Computed values

Calculations on Cu4AgAl3 in Pmma with DFT (r2SCAN) yield a 11 component of the elastic stiffness tensor in Voigt notation of 249 GPa, a 12 component of the elastic stiffness tensor in Voigt notation of 97.1 GPa, a 13 component of the elastic stiffness tensor in Voigt notation of 81.8 GPa, a 22 component of the elastic stiffness tensor in Voigt notation of 187 GPa, a 23 component of the elastic stiffness tensor in Voigt notation of 119 GPa and a 33 component of the elastic stiffness tensor in Voigt notation of 187 GPa.